r2SCAN+rVV10 gives Rb4In2S5 (P-1) a C$_{45}$ of 1.7 GPa, a C$_{46}$ of 0.6 GPa and a C$_{56}$ of 0.3 GPa.

DFT-r2SCAN gives FeLi$_4$N$_2$ (P$\bar{1}$) a C$_{45}$ of 3.8 GPa, a C$_{46}$ of 8.5 GPa and a C$_{56}$ of -2.6 GPa.

DFT-r2SCAN gives NaCaAlF$_6$·H$_2$O (P2$_1$/c) a C$_{46}$ of -4.4 GPa.

r2SCAN+rVV10 predicts that Au$_2$Sb$_2$Te (Cmc2$_1$) has a C$_{11}$ of 102 GPa, a C$_{12}$ of 63.2 GPa, a C$_{13}$ of 59.9 GPa, a C$_{22}$ of 95.2 GPa, a C$_{23}$ of 62.4 GPa and a C$_{33}$ of 93.3 GPa.

r2SCAN+rVV10 predicts that ZnInGaTe4 (I-4) has a C$_{11}$ of 53.0 GPa, a C$_{12}$ of 31.1 GPa, a C$_{13}$ of 24.6 GPa, a C$_{33}$ of 50.0 GPa, a C$_{44}$ of 24.9 GPa and a C$_{66}$ of 32.1 GPa.

DFT-r2SCAN gives Ti$_5$Ge$_2$As$_2$ (Cmce) a C$_{11}$ of 276 GPa, a C$_{12}$ of 79.3 GPa, a C$_{13}$ of 73.2 GPa, a C$_{22}$ of 273 GPa, a C$_{23}$ of 56.2 GPa and a C$_{33}$ of 277 GPa.

DFT-r2SCAN gives InMg$_4$La$_5$ (P4/mmm) a C$_{11}$ of 47.9 GPa, a C$_{12}$ of 32.2 GPa, a C$_{13}$ of 30.0 GPa, a C$_{33}$ of 40.8 GPa, a C$_{44}$ of 34.9 GPa and a C$_{66}$ of 38.1 GPa.

DFT-r2SCAN gives TaRh6Pt2 (C2/m) a C$_{11}$ of 443 GPa, a C$_{12}$ of 219 GPa, a C$_{13}$ of 160 GPa, a C$_{22}$ of 409 GPa, a C$_{23}$ of 210 GPa and a C$_{33}$ of 471 GPa.